Computed values

Task: estimate the DFT-r2SCAN result for Li2SO4·H2O (P21).
Answer: hole mass (at 17° from [101]) 19 m_e, hole mass (at 6° from [10−1]) 36 m_e and hole mass (along b) 43 m_e

Q: What does DFT-HSE06 give for Y₃Zn₂CdIn₆ (No. 12)?
A: The density of states within about 0.4 eV of the Fermi level is 0.298 states/eV per atom, the highest zone-centre vibration of the computed cell is 186.3 cm⁻¹ and the energy of mixing from YZnIn2 and YCdIn2 in the P4/mmm structure is 2.822 meV/atom.

Task: estimate the DFT-HSE06 result for CaCu₂Sn₂ (No. 12).
Answer: lowest optical phonon at the zone centre (negative if imaginary) 97.15 cm⁻¹

Task: estimate the HSE06+SOC result for holes in RbLi₂(BH₄)₃ (No. 180).
Answer: Seebeck coefficient at 900 K (doping 1e+18 per cm³) 782 μV/K, Seebeck coefficient at 900 K (doping 1e+19 per cm³) 584 μV/K, Seebeck coefficient at 900 K (doping 1e+20 per cm³) 388 μV/K and Seebeck coefficient at 900 K (doping 1e+21 per cm³) 207 μV/K